Computed values

compound	space group	method	vib. entropy (50 K) [J/(mol K)]	vib. entropy (100 K) [J/(mol K)]	vib. entropy (200 K) [J/(mol K)]	vib. entropy (298 K) [J/(mol K)]	vib. entropy (600 K) [J/(mol K)]	vib. entropy (1000 K) [J/(mol K)]	observed
monoclinic La2N2Se	C2/c, no. 15	r2SCAN	15.0	49.5	106.0	146.0	225.5	287.0	-
CuAuIn2Te4	I-42m	r2SCAN+rVV10	82.4	173.6	295.2	371.2	508.8	610.4	-
tetragonal CdHg2MgTe4	I-42m, no. 121	r2SCAN+rVV10	98.4	191.2	312.0	388.0	525.6	627.2	-
apatite-type barium chloroarsenate (Ba5(AsO4)3Cl)	-	r2SCAN	69	200	412	567	884	1140	-
TbVO4	I41/amd	r2SCAN	7.8	31.2	80.4	120.6	208.2	280.2	-
Co2AlSi2	P-3m1	r2SCAN	2.5	18.5	64.0	103.0	183.0	245.0	-
Rb2PtAs2	Cmcm	r2SCAN+rVV10	51.5	111.0	187.5	235.0	320.5	384.0	-
ZnIn2CrO6	P1	r2SCAN+U	12	47	127	196	348	469	-
Si2Se3S	Cm	r2SCAN+rVV10	34.2	76.8	143.4	192.0	288.0	362.4	-
monoclinic AgZnPO4 (silver zinc phosphate)	P2_1/c, no. 14	r2SCAN	22.4	58.1	116.2	161.0	259.7	342.3	-
CaCuIn2	Cmcm	r2SCAN	22.0	64.0	123.6	161.6	230.0	280.8	-
O'-form phosphorus pentoxide (P2O5)	-	r2SCAN+rVV10	4.9	21.0	60.2	95.9	183.4	261.8	P4O10 (hexagonal, R3c): standard entropy 228.86 J/(mol K) (298.15 K)
orthorhombic Sc2Se2S	Immm, no. 71	r2SCAN	12.5	48.5	112.5	157.5	241.0	304.0	-
triclinic V3Zn2O8	P1, no. 1	r2SCAN+U	13	51	144	230	421	578	-
orthorhombic Ca2RuO4 (dicalcium ruthenate)	Pbca, no. 61	r2SCAN	6.3	28.7	86.1	135.8	243.6	329.0	-
calcite-type ScBO3	R-3c	r2SCAN	1.5	11.0	40.0	67.0	132.0	189.0	-
monoclinic Li4SeO5	C2/c, no. 15	r2SCAN	5	23	82	142	284	404	-
tetragonal Al4Sr9Ba3O16F4	P422, no. 89	r2SCAN	65	245	598	871	1433	1876	-
SrPd2Si2	I4/mmm	r2SCAN	18.0	58.0	123.5	168.0	252.0	315.5	-
rhombohedral CsClO3 (cesium chlorate)	R3m, no. 160	r2SCAN	29.5	68.5	119.5	155.0	227.5	287.0	standard entropy 151.6 J/(mol K) (298.15 K)
HfAu3	Pmmn	r2SCAN	32.4	82.0	145.2	184.0	253.2	304.0	-
tetragonal InCu2BSe4	I-4, no. 82	r2SCAN	36.0	100.0	201.6	270.4	403.2	503.2	-
rhombohedral SbSiSe3	R-3, no. 148	r2SCAN+rVV10	30.0	76.5	143.0	187.5	271.0	334.0	-
alpha-magnesium pyrovanadate (Mg2V2O7)	P2_1/c, no. 14	r2SCAN	7	34	110	179	336	466	Mg2V2O7 (phase not stated): standard entropy 200.3 J/(mol K) (298 K)